Calculations on monoclinic MgCa$_5$O$_6$ in C2/m, monoclinic with r²SCAN yield a unit cell volume (24 atoms) of 312.7 Å³.
With HSE03+SOC, we obtain for monoclinic NbW$_2$Ta$_2$ in C2/m, monoclinic a cell volume (10 atoms) of 170.0 Å³.
Calculations on Hf2N2O in C2/m with r²SCAN+D3(BJ) yield a conventional cell volume (Z = 4) of 267.2 Å³ and a volume per atom of 13.36 Å³.
With PBE+U, we obtain for monoclinic SbFeO$_2$F$_2$ in C2/c, monoclinic a unit cell volume of 334.1 Å³ and a number of atoms in the cell of 24.
Calculations on orthorhombic InRh$_2$Si in Pnma, orthorhombic with r²SCAN yield a volume of the unit cell (Z = 4) of 246.6 Å³.
With r²SCAN-L, we obtain for tetragonal ZnAuPd in I4mm, tetragonal a cell volume V of 93.87 Å³, a number of atoms in the cell of 6 and a volume per atom of 15.64 Å³.
With PBEsol, we obtain for hexagonal ruthenium monoboride in P$\bar{6}$m2, hexagonal a unit-cell volume of 19.85 Å³ and a number of atoms in the cell of 2.
Calculations on orthorhombic Ba$_3$B$_2$ in Cmcm, orthorhombic with r²SCAN yield a volume of the conventional unit cell of 800.2 Å³ and a number of formula units Z of 4.
With PBEsol, we obtain for ThCr2Si2-type ErFe2Ge2 a volume of the unit cell of 154.5 Å³ and a number of formula units Z of 2.
Calculations on rhombohedral Mn$_6$Te$_5$S in R32, rhombohedral with HSE06 (remark: not the ground state; doubtful: it relaxed to a cell whose proportions differ from the given one's by over 8%) yield a unit cell volume (hexagonal axes) of 881.5 Å³ and a number of formula units Z of 3.
With r²SCAN+rVV10, we obtain for trigonal GeBi$_3$SbTe$_7$ in P3m1, trigonal a unit cell volume (12 atoms) of 397.7 Å³ and a volume per atom of 33.14 Å³.
Calculations on monoclinic terbium orthoniobate in P2/c, monoclinic with r²SCAN yield a unit cell volume (Z = 2) of 147.7 Å³.
With r²SCAN, we obtain for Zn2Sn in Cmcm a unit cell volume of 224.3 Å³ and a number of atoms in the cell of 12.
With MACE-MPA-0 (machine-learned potential), we obtain for orthorhombic Zn$_2$Mg$_2$S$_3$Se in Amm2, orthorhombic a cell volume of 361.4 Å³, a number of formula units Z of 2 and a volume per atom of 22.59 Å³.
Calculations on tetragonal SnAlAgS$_4$ in I$\bar{4}$, tetragonal with r²SCAN yield a volume of the unit cell (14 atoms) of 338.5 Å³.
Calculations on monoclinic InLaSr$_2$Te$_4$ in P2/m, monoclinic with HSE06 yield a unit cell volume of 296.3 Å³ and a number of atoms in the cell of 8.
With PBEsol, we obtain for Sn5ZnO6 in P-3m1 a unit-cell volume of 176.4 Å³, a number of formula units Z of 1 and a volume per atom of 14.70 Å³.
Calculations on rhombohedral Hf$_4$In$_2$N$_3$ in R3m, rhombohedral with r²SCAN yield a unit cell volume (hexagonal axes) of 414.4 Å³ and a number of atoms in the cell of 27.
With PBE, we obtain for cubic Ga$_2$Au in Fm$\bar{3}$m, cubic a volume of the unit cell of 239.3 Å³ and a number of atoms in the cell of 12.
Calculations on tetragonal Rb$_2$BrI in P4/mmm, tetragonal with SevenNet-l3i5 (machine-learned potential) yield a unit-cell volume of 193.2 Å³ and a number of formula units Z of 1.
With r²SCAN+rVV10, we obtain for monoclinic UHg$_2$O$_4$ in C2/m, monoclinic a cell volume (Z = 2) of 211.7 Å³ and a volume per atom of 15.12 Å³.
With r²SCAN, we obtain for monoclinic Mo$_2$WBe$_3$N$_6$ in Cm, monoclinic a unit cell volume of 218.6 Å³, a number of atoms in the cell of 24 and a volume per atom of 9.110 Å³.
Calculations on half-Heusler SnPtU with PBEsol yield a cell volume of 283.3 Å³ and a number of formula units Z of 4.
With PBE+D3(BJ), we obtain for trigonal ordered ZnS$_{0.5}$Te$_{0.5}$ in P3m1, trigonal a volume of the unit cell (4 atoms) of 94.38 Å³ and a volume per atom of 23.60 Å³.
With PBEsol, we obtain for TiSiO4 in Cmmm a cell volume V of 110.2 Å³, a number of atoms in the cell of 12 and a volume per atom of 9.185 Å³.
Calculations on monoclinic InSbS$_2$ in C2/m, monoclinic with r²SCAN yield a volume of the conventional unit cell (16 atoms) of 428.7 Å³.
Calculations on tetragonal Li$_3$TlH$_8$N$_4$ in I$\bar{4}$, tetragonal with PBEsol yield a conventional cell volume of 329.6 Å³ and a number of atoms in the cell of 32.
With PBEsol, we obtain for InAu2Sb in P4/mmm a conventional cell volume of 89.67 Å³ and a number of atoms in the cell of 4.
With r²SCAN, we obtain for hexagonal Al$_9$Co$_2$La in P6/mmm, hexagonal a cell volume of 221.8 Å³ and a number of atoms in the cell of 12.
Calculations on orthorhombic Mn$_6$MgGe$_6$ in Immm, orthorhombic with r²SCAN yield a volume of the conventional unit cell of 389.0 Å³ and a number of atoms in the cell of 26.
With PBEsol, we obtain for rhombohedral IrRbS$_2$ in R$\bar{3}$m, rhombohedral a conventional cell volume (hexagonal axes, Z = 3) of 245.4 Å³ and a volume per atom of 20.45 Å³.
Calculations on double perovskite ReSr$_2$LiO$_6$ in Fm$\bar{3}$m, cubic with PET-MAD-S 1.6 (machine-learned potential) yield a cell volume V of 482.9 Å³ and a number of atoms in the cell of 40.